{"compound": "YAuAgIn", "space_group": "#216", "method": "WC", "V/N [Å3/atom]": 20.5}
{"compound": "PaIBr2", "space_group": "#44", "method": "r2SCAN+rVV10", "valence-band separation Ev1 − Ev2 within the VBM spin channel [eV]": 0.29}
{"compound": "Sc4HfN4", "space_group": "#166", "method": "DFT-r2SCAN", "Re(ε) at 633 nm": -4.0, "imaginary dielectric function ε2(633 nm)": 3.6}
{"compound": "Ba8V7O22(0001) surface", "space_group": "#166", "method": "DFT-r2SCAN", "surface ionization potential [eV]": 1.10}
{"compound": "ThPtAs", "space_group": "#156", "method": "DFT-r2SCAN", "Drude plasma energy ħΩ_p [eV]": 3.53, "root-mean-square Fermi velocity [×10⁵ m/s]": 4.09, "ρλ [×10⁻¹⁶ Ω m²]": 17.6, "plasma frequency along the direction where it is lowest [eV]": 2.90, "maximum Drude plasma frequency [eV]": 4.55, "ρλ along the most favorable axis [×10⁻¹⁶ Ω m²]": 10.8}
{"compound": "LaY5S6", "space_group": "C2/m", "system": "(131) surface, ending in LaY5S6 over LaY5S6", "method": "DFT-r2SCAN", "vacuum work function [eV]": 2.23}
{"compound": "Li2BaSiO4", "space_group": "I-42m", "system": "-1% biaxial strain in the (100) plane", "method": "DFT-r2SCAN", "average electron effective mass [m₀]": 0.55}
{"compound": "Zr2MoB6", "space_group": "#191", "system": "neutral zirconium vacancy, 27-atom cell", "method": "optB86b-vdW", "average DOS within approximately ±0.4 eV of the Fermi level [states/eV per atom]": 0.300}
{"compound": "Ti3Ag", "space_group": "#194", "method": "DFT-PBEsol", "formation energy from the elements [eV/atom]": 0.08}
{"compound": "SrHfO3", "space_group": "#127", "system": "p-type transport", "method": "r2SCAN + spin-orbit coupling", "S (600 K, doping 1e+18 cm⁻³) [uV/K]": 782, "S (600 K, doping 1e+19 cm⁻³) [uV/K]": 584, "S (600 K, doping 1e+20 cm⁻³) [uV/K]": 387, "S (600 K, doping 1e+21 cm⁻³) [uV/K]": 206}
{"compound": "chalcopyrite CdSiP2", "system": "-1.5% biaxial strain in the (001) plane", "method": "DFT-PBEsol", "remark": "without LO-TO splitting", "highest optical phonon frequency at Γ [1/cm]": 484}
{"compound": "bixbyite Sc2O3", "system": "substitutional magnesium on the scandium site paired with substitutional fluorine on the oxygen site", "method": "PBE0", "(+/0) level relative to the valence band maximum [eV]": 0.82}
{"compound": "Pb2Sn2Se2TeS", "space_group": "#8", "system": "+1.6% uniaxial strain along [010]", "method": "rSCAN", "theoretical VBM–CBM gap [eV]": 0.38}
{"compound": "RbInSiTe4", "space_group": "#11", "method": "r2SCAN+rVV10", "formation energy relative to the convex hull [meV atom⁻¹]": 73, "E_coh per atom [eV/atom]": 3.09, "density ρ [g/cm³]": 4.75, "ΔEf with SOC [eV/atom]": -0.475}
{"compound": "C12H12N2O16Yb2", "space_group": "#2", "method": "DFT-HSE06", "theoretical VBM–CBM gap [eV]": 4.23}
{"compound": "LuTeI", "space_group": "#156", "method": "r2SCAN+rVV10", "formation energy from the elements [eV/atom]": -1.50}
{"compound": "TaRuOsAl", "space_group": "#216", "method": "DFT-r2SCAN", "interband part of Im ε(ω) at a photon energy of 0.5 eV": 0.03, "interband part of Im ε(ω) at a photon energy of 0.75 eV": 0.51, "interband part of Im ε(ω) at a photon energy of 1 eV": 2.7, "interband part of Im ε(ω) at a photon energy of 1.25 eV": 4.4, "interband part of Im ε(ω) at a photon energy of 1.5 eV": 7.2, "interband part of Im ε(ω) at a photon energy of 2 eV": 16}
{"compound": "YCuSn3", "space_group": "#57", "method": "DFT-r2SCAN", "ρλ product along the least favorable axis [×10⁻¹⁶ Ω m²]": 28.5}
{"compound": "Y2MgFe", "space_group": "#123", "method": "DFT-r2SCAN", "magnetic polarization J [T]": 0.22}
{"compound": "Cu9Ta16O48", "space_group": "#69", "method": "r2SCAN+U", "average atomic basin volume of copper from Bader analysis [Å^3]": 9.7, "average atomic basin volume of tantalum from Bader analysis [Å^3]": 9.0, "average atomic basin volume of oxygen from Bader analysis [Å^3]": 12.9}
{"compound": "TaSn2", "space_group": "#140", "method": "rVV10", "remark": "doubtful: it includes the strain energy of another functional's geometry", "formation energy from the elements [eV/atom]": 0.09}
{"compound": "cubic ScAl3 (110)/tetragonal Th2N2Te (103) interface", "method": "r2SCAN+rVV10", "remark": "this method failed a lab check: work of separation", "W_sep [J/m^2]": 1.28}
{"compound": "Al6Ge5", "space_group": "#167", "system": "germanium vacancy, site 18e at 0.35 0 0.25", "method": "r2SCAN with HSE06 band edges", "(0/-) level relative to the valence band maximum [eV]": 0.37, "(0/-) level's depth below the conduction band minimum [eV]": 0.46, "(-/2-) level relative to the valence band maximum [eV]": 0.49, "(-/2-) level's depth below the conduction band minimum [eV]": 0.33, "(2-/3-) level relative to the valence band maximum [eV]": 0.65, "(2-/3-) level's depth below the conduction band minimum [eV]": 0.18}
{"compound": "Ca2CdWO6", "space_group": "#146", "method": "r2SCAN+D3(BJ)-ATM", "average electron effective mass [m₀]": 1.33}